1. Sr2MgPt4Zn3 intermetallic (P-4m2): DFT (r2SCAN) average Bader volume per Sr atom 18.0 Å³, average Bader volume per Mg atom 6.3 Å³, average Bader volume per Pt atom 27.8 Å³, average Bader volume per Zn atom 14.7 Å³
2. TaW6Mo (P4/mmm): DFT (r2SCAN) principal EFG component V_zz at the Mo site 0.26 ×10²¹ V/m², η of the EFG at Mo 0.00, magnitude of e²qQ/h at the Mo site 0.141 MHz, max. NQR freq. (Mo) 0.042 MHz
3. copper tin sulfide (Cu2SnS2) (Pm): DFT (r2SCAN) nearest-neighbour Cu–S distance 2.24 Å, nearest-neighbour Sn–S distance 2.61 Å
4. Cs2SnBr4Cl2 (C2/m): r2SCAN+rVV10 valence-band separation E_v1 − E_v2 0.12 eV
5. Cu2CdGeTe4 (I-4), -4.5% biaxial strain parallel to (001): hybrid DFT (HSE06) theoretical energy band gap 0.36 eV
6. AgPdO(AsO4) (C2/c): DFT (r2SCAN) reflectance at a wavelength of 450 nm 19 %, reflectance at a wavelength of 550 nm 25 %, reflectance at a wavelength of 633 nm 33 %, reflectance at a wavelength of 650 nm 35 %
7. indium vanadium oxide (InVO4) (Cmcm): revPBE+D3 bulk modulus B 77 GPa; vs measured: bulk modulus 69 GPa (CrVO4-type)
8. zirconium molybdenum sulfide (ZrMoS4) (Pm), -1.5% biaxial strain parallel to (001): DFT (LDA) density of states within about 0.2 eV of the Fermi energy 0.612 states/eV per atom, ΔE vs. the undeformed cell 5.721 meV atom⁻¹, mean in-plane stress (negative in compression) -3.499 GPa
9. K2NaInP2 (Ibam), electrons: r2SCAN with spin–orbit coupling 300 K Seebeck coefficient when doped to 1e+18 carriers per cubic centimeter -288 μV K⁻¹, 300 K Seebeck coefficient when doped to 1e+19 carriers per cubic centimeter -117 μV K⁻¹, 300 K Seebeck coefficient when doped to 1e+20 carriers per cubic centimeter -71 μV K⁻¹, 300 K Seebeck coefficient when doped to 1e+21 carriers per cubic centimeter -68 μV K⁻¹
10. NiFe(PO4)2 (P21/m): r2SCAN+U electron effective mass m* 1.90 m₀
11. Y6SbP2Se3 (C2/m): DFT (r2SCAN) 400–700 nm absorption cross section per volume of a sphere in water in the small-particle limit 11 μm²/μm³, 700–1350 nm absorption cross section per volume of a sphere in water in the small-particle limit 21 μm²/μm³
12. Ti6BSe2 (P-62m): DFT (r2SCAN) average Bader volume per Ti atom 12.0 Å³, average Bader volume per B atom 15.7 Å³, average Bader volume per Se atom 22.4 Å³
13. magnesium mercury zinc telluride (MgHg2ZnTe4) (I-4): hybrid DFT (HSE06) theoretical energy band gap 1.25 eV
14. Zr5Sn3Si (P63/mcm), (0001) surface, ending in Zr2Si over Zr3Sn3: DFT (r2SCAN) work function 3.08 eV
15. Ti2Co4IrPt (P4/mmm), 1 + 1 superlattice: PET-OMat-S (machine-learned potential) V/N 12.6 Å3/atom
16. Sc5Pd4Al intermetallic (P4/mmm): DFT (r2SCAN) L* (CIELAB colour) 74, a* value 1, b* (CIELAB color) 17, CIELAB chroma C* 17